Computed values

Task: estimate the r²SCAN result for Cu$_2$ZrF$_8$ (I222).
Answer: net moment 0.0 μB/atom

Task: estimate the r²SCAN result for MnTi12Sc3C16 (Im-3m).
Answer: net moment 0.1 μB/atom

Q: What does r²SCAN give for Mg$_6$MnGa$_2$ (Cm)?
A: The net moment is 0.0 μB/atom.

Q: What does r2SCAN+U give for CoCrF6 (P-1)?
A: The net moment is 0.1 μB/atom.